First-principles data

yttrium zirconium oxide Y<sub>6</sub>ZrO<sub>12</sub> in R-3, No. 148, neutral Y vacancy (V<sub>Y</sub>), 38-atom simulation cell by PBEsol => density of states within about 0.4 eV of the Fermi level 0.673 states/eV per atom
CBr<sub>3</sub>F<sub>3</sub>Ge in C2/m, No. 12, keeping the CCl<sub>3</sub>F<sub>3</sub>Ge lattice by r2SCAN+D3(BJ) => mean electron mass 1.41 electron masses
SrCaAg2 in Fm-3m by r2SCAN => density of states within about 0.2 eV of the Fermi level 0.755 states/eV per atom, mean Fermi velocity 6.027 10⁵ m/s, Drude plasma energy (mean over directions) 5.704 eV, resistivity times mean free path, ρλ (mean over directions) 10.95 10⁻¹⁶ Ω m²
barium strontium chromium oxide Ba<sub>2</sub>SrCr<sub>2</sub>O<sub>8</sub> in P1, No. 1 by r2SCAN+U shifted to the HSE06 gap => refractive index at long wavelengths 2.01, electronic permittivity 4.06, refractive index at 589 nm 2.18, birefringence at long wavelengths 0.068, birefringence at 589 nm 0.152, onset of direct absorption at 1 per μm 2.35 eV
Tl2Ba4O6(CO3) in Cm by r2SCAN => distance to the next valence band 0.15 eV
Mg4MnTe5 in I-4 by r2SCAN+rVV10 and HSE06 => largest shear thickness coupling k2 1.4 %, largest clamped film e31f 0.14 C/m², largest harvesting figure 0.3 GPa
potassium calcium beryllium chloride KCaBeCl<sub>5</sub> in C2/c, No. 15 by r2SCAN+rVV10 => quadrupole coupling size (Ca) 3.49 MHz, highest NQR line (Ca) 0.739 MHz, field gradient Vzz (Be) 0.023 ×10²¹ V/m², field gradient's asymmetry (Be) 0.81, quadrupole coupling size (Be) 0.030 MHz, highest NQR line (Be) 0.017 MHz
amorphous As35Sb31Se21Te13 by r2SCAN+rVV10 (remark: a learned potential made the glass; this method failed its lab check; its conductivities tend to be low) => Allen-Feldman thermal conductivity (100 K) 0.141 W/(m K), Allen-Feldman thermal conductivity (150 K) 0.148 W/(m K), Allen-Feldman thermal conductivity (200 K) 0.151 W/(m K), Allen-Feldman thermal conductivity (250 K) 0.153 W/(m K), Allen-Feldman thermal conductivity (400 K) 0.154 W/(m K), Allen-Feldman thermal conductivity (500 K) 0.155 W/(m K)
thallium beryllium neptunium chloride TlBe<sub>2</sub>NpCl<sub>8</sub> in R-3, No. 148 by r2SCAN+rVV10 => nearest neighbours (Be–Cl) 1.93 Å, nearest neighbours (Np–Cl) 2.76 Å, nearest neighbours (Tl–Cl) 3.49 Å
Zr<sub>3</sub>Au/6H-SiC(000-1) by r2SCAN => interface energy 0.89 J/m²
manganese telluride MnTe in Pnma, No. 62 by r2SCAN+rVV10 => field gradient Vzz (Mn) 1.46 ×10²¹ V/m², field gradient's asymmetry (Mn) 0.71, quadrupole coupling size (Mn) 11.6 MHz, highest NQR line (Mn) 3.23 MHz, field gradient Vzz (Te) -6.74 ×10²¹ V/m², field gradient's asymmetry (Te) 0.65
rubidium thallium uranium sulfide RbTl<sub>3</sub>U<sub>2</sub>S<sub>6</sub> in C2/m, No. 12 by r2SCAN+rVV10 shifted to the HSE06 gap => refractive index at 589 nm (at 13° from c) 2.57, refractive index at 589 nm (at 25° from a) 2.71, refractive index at 589 nm (along b) 2.71
copper/cadmium sulfide (10-10) by r2SCAN with HSE06 band edges (remark: this method failed a lab check: a barrier's change between two contacts on one III–V crystal; this method failed a lab check: a barrier's change between two nitrides or other such compounds on Si or Ge) => electron barrier 0.192 eV, hole barrier 1.97 eV [measured: Cu on CdS: Schottky barrier for electrons = 0.5 eV (typical value)]
sodium indium iodide NaInI<sub>2</sub> in R3m, No. 160 by r2SCAN+rVV10 => volume 36.8 Å³ per atom
LiMgVO4 in Cmcm by r2SCAN => bulk modulus 104 GPa
yttrium rhodium germanide Y<sub>4</sub>Rh<sub>3</sub>Ge in Pmm2, No. 25 by r2SCAN => reflectance (450 nm) 54 %, reflectance (550 nm) 56 %, reflectance (633 nm) 58 %, reflectance (650 nm) 58 %
film of bcc niobium(110) on cubic YPt<sub>3</sub>(110) by r2SCAN+rVV10 => work of separation 5.05 J/m², shortest distance across 2.60 Å, contact potential -0.26 eV
copper tin chloride Cu<sub>2</sub>SnCl<sub>6</sub> in R-3, No. 148, 2D sheet, 2 ML by vdW-DF-cx => cleavage energy 0.35 J/m²
cesium copper hafnium sulfide Cs<sub>2</sub>Cu<sub>2</sub>HfS<sub>4</sub> in C2/m, No. 12 by HSE06 => theoretical band gap 1.03 eV
SrP2 in P21/c by r2SCAN shifted to the HSE06 gap => refractive index at 589 nm (perpendicular to the bc plane) 3.19, refractive index at 589 nm (along b) 3.46, refractive index at 589 nm (along c) 4.11
nickel oxide Ni<sub>5</sub>O<sub>8</sub> in R-3m, No. 166, T/K = 300 by r2SCAN+U => cubic forces at classical thermal displacements percent of harmonic 13, four phonon percent of heat carrying phonons scattering 3, tunnelling percent of conductivity 1
BaB<sub>2</sub>Se<sub>4</sub> in Cccm, No. 66, F incorporated on the Se sublattice (F<sub>Se</sub>), at fractional coordinates (0.25, 0.89, 0), position 8l by r2SCAN+rVV10 with HSE06 band edges => unpaired electrons (charge +1) 0.00, unpaired electrons (charge 0) 1, unpaired electrons (charge -1) 0.00
CaY intermetallic in P4/nmm, No. 129 by r2SCAN => log moment slope with log volume 0.58, hydrostatic bulk modulus 25.9 GPa
Fe<sub>2</sub>Ni<sub>5</sub>Pd<sub>5</sub> intermetallic in Pmmm, No. 47, ordered, space group Pmmm, 67% unlike pairs by PBEsol => net moment 0.93 μB per atom